{"compound": "GdLu3S6", "space_group": "P2_1/m, monoclinic", "method": "r2SCAN", "modulus of elasticity in shear [GPa]": 39.4, "elastic modulus (E) [GPa]": 101, "negative ratio of transverse to axial strain": 0.29, "density [g/cc]": 6.54, "incompressibility K [GPa]": 79.4, "A^U": 0.29}
{"compound": "Ba2Se5ZnZr", "space_group": "Cmc2_1, orthorhombic", "method": "r²SCAN+rVV10", "modulus of elasticity in shear [GPa]": 23.8, "elastic modulus (E) [GPa]": 60.7, "negative ratio of transverse to axial strain": 0.27, "density [g/cc]": 5.49, "incompressibility K [GPa]": 43.7, "A^U": 0.67}
{"compound": "CsCdAsS3", "space_group": "P21/c", "method": "r²SCAN+rVV10", "modulus of elasticity in shear [GPa]": 10.1, "elastic modulus (E) [GPa]": 25.6, "negative ratio of transverse to axial strain": 0.27, "density [g/cc]": 3.92, "incompressibility K [GPa]": 17.5, "A^U": 1.1}
{"compound": "Ga5NbRu6", "space_group": "Cmmm, orthorhombic", "method": "r2SCAN", "modulus of elasticity in shear [GPa]": 106, "elastic modulus (E) [GPa]": 277, "negative ratio of transverse to axial strain": 0.30, "density [g/cc]": 10.5, "incompressibility K [GPa]": 234, "A^U": 0.05}
{"compound": "Ca16Hf15O48Te", "space_group": "P1, triclinic", "method": "r2SCAN", "modulus of elasticity in shear [GPa]": 94, "elastic modulus (E) [GPa]": 238}
{"compound": "CaGa2MgZn", "space_group": "I-4m2, tetragonal", "method": "r2SCAN", "modulus of elasticity in shear [GPa]": 28.2, "elastic modulus (E) [GPa]": 72.2, "negative ratio of transverse to axial strain": 0.28, "density [g/cc]": 4.37, "incompressibility K [GPa]": 54.8, "A^U": 0.66}
{"compound": "Cl3FrTi", "space_group": "C2/m, monoclinic", "method": "r²SCAN+U+rVV10", "modulus of elasticity in shear [GPa]": 9.7, "elastic modulus (E) [GPa]": 25.0, "negative ratio of transverse to axial strain": 0.29, "density [g/cc]": 4.34, "incompressibility K [GPa]": 19.7, "A^U": 1.2}
{"compound": "Sr2MnO3", "space_group": "Immm", "method": "r2SCAN", "modulus of elasticity in shear [GPa]": 65, "elastic modulus (E) [GPa]": 162}
{"compound": "NiO4S", "space_group": "Pnma, orthorhombic", "method": "r²SCAN+U", "modulus of elasticity in shear [GPa]": 53, "elastic modulus (E) [GPa]": 134}
{"compound": "Cu6Zn6Zr", "space_group": "Immm, orthorhombic", "method": "r2SCAN", "modulus of elasticity in shear [GPa]": 47.8, "elastic modulus (E) [GPa]": 128, "negative ratio of transverse to axial strain": 0.34, "density [g/cc]": 8.23, "incompressibility K [GPa]": 129, "A^U": 0.48}
{"compound": "Zr2Mn4P3", "space_group": "P-62m", "method": "r2SCAN", "modulus of elasticity in shear [GPa]": 97.9, "elastic modulus (E) [GPa]": 241, "negative ratio of transverse to axial strain": 0.23, "density [g/cc]": 6.56, "incompressibility K [GPa]": 150, "A^U": 0.57}
{"compound": "AgCo(SO4)2", "space_group": "P-1", "method": "r²SCAN+U", "modulus of elasticity in shear [GPa]": 25.4, "elastic modulus (E) [GPa]": 64.0, "negative ratio of transverse to axial strain": 0.26, "density [g/cc]": 4.27, "incompressibility K [GPa]": 37.7, "A^U": 1.3}
{"compound": "inverse spinel CuFe2O4", "space_group": "Imma, orthorhombic", "method": "r²SCAN+U", "modulus of elasticity in shear [GPa]": 65.9, "elastic modulus (E) [GPa]": 176, "negative ratio of transverse to axial strain": 0.34, "density [g/cc]": 5.36, "incompressibility K [GPa]": 178, "A^U": 0.42, "measured": "CuFe2O4 (phase not stated): Young's modulus 150 GPa (298 K, approximate); CuFe2O4 (tetragonal spinel, I41/amd): density 5.35 g/cm³ (X-ray density)"}
{"compound": "La3Pd2Zn4", "space_group": "C2/m, monoclinic", "method": "r2SCAN", "modulus of elasticity in shear [GPa]": 15.1, "elastic modulus (E) [GPa]": 42.1, "negative ratio of transverse to axial strain": 0.39, "density [g/cc]": 7.29, "incompressibility K [GPa]": 60.7, "A^U": 0.40}
{"compound": "La7Ni3", "space_group": "P6_3mc, hexagonal", "method": "r2SCAN", "modulus of elasticity in shear [GPa]": 5.9, "elastic modulus (E) [GPa]": 16.8, "negative ratio of transverse to axial strain": 0.43, "density [g/cc]": 6.71, "incompressibility K [GPa]": 41.5, "A^U": 4.8}
{"compound": "Ti4NbZn", "space_group": "C2/m", "method": "r2SCAN", "modulus of elasticity in shear [GPa]": 48.9, "elastic modulus (E) [GPa]": 129, "negative ratio of transverse to axial strain": 0.32, "density [g/cc]": 5.82, "incompressibility K [GPa]": 120, "A^U": 1.9}
{"compound": "HgMgP4Sn2", "space_group": "I-4, tetragonal", "method": "r²SCAN+rVV10", "modulus of elasticity in shear [GPa]": 30.1, "elastic modulus (E) [GPa]": 78.5, "negative ratio of transverse to axial strain": 0.30, "density [g/cc]": 4.88, "incompressibility K [GPa]": 66.5, "A^U": 0.79}
{"compound": "AsBa2MgP", "space_group": "Cmc2_1, orthorhombic", "method": "r2SCAN", "modulus of elasticity in shear [GPa]": 24, "elastic modulus (E) [GPa]": 60}
{"compound": "Al5As3Se3", "space_group": "Pmm2, orthorhombic", "method": "r2SCAN", "modulus of elasticity in shear [GPa]": 30, "elastic modulus (E) [GPa]": 76}
{"compound": "AlS8Zr4", "space_group": "R-3m, rhombohedral", "method": "r2SCAN", "modulus of elasticity in shear [GPa]": 42, "elastic modulus (E) [GPa]": 99}
{"compound": "CuNbNiZn", "space_group": "F-43m, cubic", "method": "r2SCAN", "modulus of elasticity in shear [GPa]": 57.4, "elastic modulus (E) [GPa]": 156, "negative ratio of transverse to axial strain": 0.36, "density [g/cc]": 8.81, "incompressibility K [GPa]": 183, "A^U": 2.4}
{"compound": "Be5Fe", "space_group": "F-43m, cubic", "method": "r2SCAN", "modulus of elasticity in shear [GPa]": 127, "elastic modulus (E) [GPa]": 285, "negative ratio of transverse to axial strain": 0.13, "density [g/cc]": 3.31, "incompressibility K [GPa]": 127, "A^U": 0.04, "measured": "Be5Fe (phase not stated): density 3.289 g/cm³ (X-ray density)"}
{"compound": "AgAu7Sn2Sb2", "space_group": "I4/mmm", "method": "r2SCAN", "modulus of elasticity in shear [GPa]": 18.5, "elastic modulus (E) [GPa]": 51.7, "negative ratio of transverse to axial strain": 0.39, "density [g/cc]": 12, "incompressibility K [GPa]": 80.2, "A^U": 0.82}
{"compound": "Sn(SO4)2·2H2O", "space_group": "P2_1/c, monoclinic", "method": "r²SCAN+rVV10", "modulus of elasticity in shear [GPa]": 20.2, "elastic modulus (E) [GPa]": 50.2, "negative ratio of transverse to axial strain": 0.24, "density [g/cc]": 3.23, "incompressibility K [GPa]": 30.9, "A^U": 2.7}
{"compound": "Fe3LiNi3P3Si", "space_group": "P-6m2, hexagonal", "method": "r2SCAN", "modulus of elasticity in shear [GPa]": 76, "elastic modulus (E) [GPa]": 195}
{"compound": "HfTi4Zn5", "space_group": "P4/mmm, tetragonal", "method": "r2SCAN", "modulus of elasticity in shear [GPa]": 56.7, "elastic modulus (E) [GPa]": 146, "negative ratio of transverse to axial strain": 0.29, "density [g/cc]": 7.37, "incompressibility K [GPa]": 118, "A^U": 3.3}
{"compound": "Bi4SeS2", "space_group": "R-3m", "method": "r²SCAN+D4", "modulus of elasticity in shear [GPa]": 16, "elastic modulus (E) [GPa]": 42}
{"compound": "Au2Ir3La6", "space_group": "C2/m, monoclinic", "method": "r2SCAN", "modulus of elasticity in shear [GPa]": 22.2, "elastic modulus (E) [GPa]": 58.0, "negative ratio of transverse to axial strain": 0.31, "density [g/cc]": 8.93, "incompressibility K [GPa]": 49.3, "A^U": 0.48}
{"compound": "Fe2O7Sr3", "space_group": "I4/mmm, tetragonal", "method": "r2SCAN", "modulus of elasticity in shear [GPa]": 81, "elastic modulus (E) [GPa]": 205}
{"compound": "BaGdO2", "space_group": "R-3m, rhombohedral", "method": "r2SCAN", "modulus of elasticity in shear [GPa]": 63.6, "elastic modulus (E) [GPa]": 159, "negative ratio of transverse to axial strain": 0.25, "density [g/cc]": 7.81, "incompressibility K [GPa]": 104, "A^U": 0.09}
{"compound": "Al2GaGe2RuSc3", "space_group": "Amm2, orthorhombic", "method": "r2SCAN", "modulus of elasticity in shear [GPa]": 77.0, "elastic modulus (E) [GPa]": 188, "negative ratio of transverse to axial strain": 0.22, "density [g/cc]": 5.36, "incompressibility K [GPa]": 110, "A^U": 0.18}
{"compound": "CoSbZn", "space_group": "F-43m, cubic", "method": "r2SCAN", "modulus of elasticity in shear [GPa]": 43.7, "elastic modulus (E) [GPa]": 117, "negative ratio of transverse to axial strain": 0.34, "density [g/cc]": 8.18, "incompressibility K [GPa]": 121, "A^U": 0.04}